First-principles data

According to MACE-MPA-0 (machine-learned potential), Co<sub>4</sub>ScLa<sub>3</sub>Ge<sub>2</sub>Si<sub>2</sub> [I4mm] (remark: doubtful: it relaxed to a cell whose proportions differ from the given one's by over 8%) has a cell volume of 461.7 Å³, a number of atoms in the cell of 24 and a volume per atom of 19.24 Å³.
At the GGA-PBEsol level, Ni6PtSb [Fm-3m] shows a cell volume (Z = 4) of 383.7 Å³.